Simulation summary

We ran PET-MAD-S 1.6+D3(BJ) (machine-learned potential) on hexagonal AlBaBO3F2 (P6_3/m, no. 176) and found that its unit-cell volume (Z = 2) is 190.5 Å³. We ran GGA-PBE on A-type Y2O3 and found that its unit cell volume is 68.70 Å³ and its number of formula units Z is 1. When rhombohedral Ru4Mn (R-3m, no. 166) is calculated with MACE-MPA-0 (machine-learned potential), the cell volume (hexagonal axes) is 203.6 Å³ and the number of atoms in the cell is 15. When K2BeTiO4 (Pca21) is calculated with r2SCAN+rVV10, the conventional cell volume (64 atoms) is 876.2 Å³ and the volume per atom is 13.69 Å³. When rhombohedral Cu3Ca2Si (R-3m, no. 166) is calculated with PET-MAD-S 1.6 (machine-learned potential), the unit cell volume (hexagonal axes, 18 atoms) is 307.0 Å³. When Tm2O2Se (P-3m1) is calculated with PET-OMat-S (machine-learned potential), the volume of the unit cell (5 atoms) is 83.66 Å³ and the volume per atom is 16.73 Å³. We ran GFN1-xTB (tight binding) on trigonal PbSi3C2Ge2 (P3m1, no. 156) and found that its unit cell volume is 138.4 Å³ and its number of formula units Z is 1. When triclinic WLuO4 (P-1, no. 2) is calculated with r2SCAN+U+rVV10, the unit cell volume (Z = 2) is 146.9 Å³. We ran r2SCAN+D4 on trigonal AuLa6Te5 (P-3m1, no. 164) and found that its unit cell volume is 400.4 Å³ and its number of formula units Z is 1. We ran r²SCAN on orthorhombic GaOF (Pmn2_1, no. 31) and found that its unit cell volume is 63.12 Å³, its number of formula units Z is 2 and its volume per atom is 10.52 Å³. We ran HISS on C40 TaGe2 and found that its cell volume V is 141.7 Å³ and its number of formula units Z is 3. When RbY2TlSe4 (P-6m2) is calculated with MACE-MPA-0 (machine-learned potential), the unit cell volume is 246.3 Å³ and the number of formula units Z is 1. When Ba2Pa2O7 (I4/mmm) is calculated with r²SCAN, the cell volume (22 atoms) is 422.4 Å³ and the volume per atom is 19.20 Å³. We ran r²SCAN on Ba2BeSi2O7 (P-421m) and found that its volume of the conventional unit cell (Z = 2) is 333.1 Å³. We ran GGA-PBEsol on 10H-ZnS (P6_3mc, no. 186) and found that its unit cell volume is 384.3 Å³ and its number of formula units Z is 10. We ran r2SCAN+rVV10 on triclinic Re3AgSe5 (P-1, no. 2) and found that its unit-cell volume (Z = 2) is 384.5 Å³.